Computed values

Al1 Fe1 Sn1 (I4mm, no. 107), +0.75% biaxial strain in the (001) plane | PBEsol+DMFT | electronic specific heat coefficient C_el/T 33.93 mJ/(mol K²)
Nb3 O8 Ta1 (Immm, no. 71), (001) surface plane, 3.5 Å film | PBEsol+DMFT | electronic specific heat coefficient C_el/T 43.58 mJ/(mol K²)
Co2 Ge2 Ni1 (R3m, no. 160) | PBEsol+DMFT | electronic specific heat coefficient C_el/T 7.705 mJ/(mol K²)
Li3 Ru1 (P63/mmc, no. 194), on the lattice of Mg3Ru | PBEsol+DMFT | electronic specific heat coefficient C_el/T 45.24 mJ/(mol K²)